First-principles data

Ba3YRu2O9 (P63/mmc)
functional: r2SCAN
rms displacement at 298 K (O, c): 0.095 Å
rms displacement at 298 K (O, perpendicular to c): 0.098 Å

ZrAl3-type Pd3In (I4/mmm)
functional: r2SCAN
rms displacement at 298 K (Pd, c): 0.082 Å
rms displacement at 298 K (Pd, perpendicular to c): 0.080 Å
rms displacement at 298 K (In, c): 0.077 Å
rms displacement at 298 K (In, perpendicular to c): 0.079 Å

Sr2PtN2 (I4/mmm)
functional: r2SCAN
rms displacement at 298 K (Sr, c): 0.082 Å
rms displacement at 298 K (Sr, perpendicular to c): 0.086 Å
rms displacement at 298 K (Pt, c): 0.073 Å
rms displacement at 298 K (Pt, perpendicular to c): 0.083 Å
rms displacement at 298 K (N, c): 0.080 Å
rms displacement at 298 K (N, perpendicular to c): 0.100 Å

La₂OSeF₂ (R3̄m)
functional: r2SCAN
rms displacement at 298 K (F, c): 0.120 Å
rms displacement at 298 K (F, perpendicular to c): 0.095 Å